Computed values

| formula | space group | system | theory | result |
|---|---|---|---|---|
| ErPdCu4 | F-43m | - | r²SCAN | shortest Cu–Cu distance 2.45 Å; d_NN(Er–Cu) 2.89 Å; d_NN(Pd–Cu) 2.89 Å |
| monoclinic Zr3HfMgSc | #11 | - | r²SCAN | shortest Mg–Mg distance 3.02 Å; d_NN(Hf–Zr) 3.07 Å; d_NN(Sc–Mg) 3.17 Å |
| monoclinic In6Ag6Ba | #12 | neutral point defect V_{In} (site 2 of 3), 26-atom cell | HSE | DOS near E_F (about ±0.4 eV) 0.325 states/eV per atom |
| tetragonal Ga2PdPtLa | #129 | (100) surface plane, 6.5 Å film | PET-OMat-S (machine-learned potential) | surface energy 0.98 J/m^2 |